| crystal | space group | theory | result |
|---|---|---|---|
| W2MoSe4S2 | P3m1 | r2SCAN+rVV10 and r2SCAN | strongest Raman line 254 cm-1; strongest Raman line percent of area 30; strongest Raman line efficiency 1200 ×10⁻⁹ per cm per sr; total Raman efficiency 4000 ×10⁻⁹ per cm per sr; mean electronic permittivity 11.25 |
| SmRh3Si2 | P6/mmm | r2SCAN | strongest Raman line 336 cm-1 |